Computed values

Au₂Ca₂Pt in C2/m, monoclinic
functional: DFT (r2SCAN)
L*: 73
colour parameter a*: 0.00
b* coordinate in CIELAB colour space: -1
CIELAB chroma C*: 1

BaHMgSb in P4/nmm, tetragonal
functional: GLLB-SC
average electron effective mass: 0.45 m₀